SmTm9Bi2Pt2Sn7Ge2SiO42 [C2/m] by r2SCAN, quasi-harmonic to first order, at constant pressure, with the electrons' part, if any -> heat capacity at constant pressure at 300 K (r2SCAN) 1287 J/(mol K)
TiFeSb [F-43m] by r2SCAN, quasi-harmonic to first order, at constant pressure, with the electrons' part, if any -> heat capacity at constant pressure at 300 K (r2SCAN) 71.7 J/(mol K)
La2Zr2O7 [Fd-3m] by r2SCAN, quasi-harmonic to first order, at constant pressure, with the electrons' part, if any -> heat capacity at constant pressure at 300 K (r2SCAN) 228 J/(mol K)
Ca2PrSi4 [Immm] by r2SCAN, quasi-harmonic to first order, at constant pressure, with the electrons' part, if any -> heat capacity at constant pressure at 300 K (r2SCAN) 163.8 J/(mol K)